First-principles data

[r²SCAN] Ca3Al2As4 in C2/c: vibrational free energy (50 K) = 34 meV/atom, vibrational free energy (100 K) = 30 meV/atom, vibrational free energy (200 K) = 13 meV/atom, vibrational free energy (298 K) = -16 meV/atom, vibrational free energy (600 K) = -145 meV/atom, vibrational free energy (1000 K) = -375 meV/atom
[r²SCAN] Ag2BaS2 in I4/mmm: vibrational free energy (50 K) = 20 meV/atom, vibrational free energy (100 K) = 13 meV/atom, vibrational free energy (200 K) = -17 meV/atom, vibrational free energy (298 K) = -57 meV/atom, vibrational free energy (600 K) = -226 meV/atom, vibrational free energy (1000 K) = -509 meV/atom